{"compound": "AlB2O6Rh", "space_group": "R-3", "system": "temperature: 300, grain: 20, mass of: Al, mass: 102.9", "method": "Boltzmann equation in r2SCAN, with Al's mass set to 102.9", "mean lattice thermal conductivity at 300 K by the Boltzmann equation in r2SCAN, with one element's mass changed [W/(m K)]": 34.85, "lattice thermal conductivity in its best direction at 300 K by the Boltzmann equation in r2SCAN, with one element's mass changed [W/(m K)]": 36.63, "lattice thermal conductivity in its worst direction at 300 K by the Boltzmann equation in r2SCAN, with one element's mass changed [W/(m K)]": 31.29, "ratio of the best direction's lattice thermal conductivity to the worst's at 300 K by the Boltzmann equation in r2SCAN, with one element's mass changed": 1.17, "mean lattice thermal conductivity with one isotope of each element at 300 K by the Boltzmann equation in r2SCAN, with one element's mass changed [W/(m K)]": 35.09, "mean width of the phonons, as a share of their frequency, at 300 K by the Boltzmann equation in r2SCAN, with one element's mass changed [%]": 0.7}
{"compound": "KBeB3N4", "space_group": "P-6m2", "system": "temperature: 300, mass of: K, mass: 133.0", "method": "Boltzmann equation in r2SCAN, with K's mass set to 133", "mean lattice thermal conductivity at 300 K by the Boltzmann equation in r2SCAN, with one element's mass changed [W/(m K)]": 21.86, "lattice thermal conductivity in its best direction at 300 K by the Boltzmann equation in r2SCAN, with one element's mass changed [W/(m K)]": 31.58, "lattice thermal conductivity in its worst direction at 300 K by the Boltzmann equation in r2SCAN, with one element's mass changed [W/(m K)]": 2.42, "ratio of the best direction's lattice thermal conductivity to the worst's at 300 K by the Boltzmann equation in r2SCAN, with one element's mass changed": 13.07, "mean lattice thermal conductivity with one isotope of each element at 300 K by the Boltzmann equation in r2SCAN, with one element's mass changed [W/(m K)]": 23.92, "mean width of the phonons, as a share of their frequency, at 300 K by the Boltzmann equation in r2SCAN, with one element's mass changed [%]": 4.8}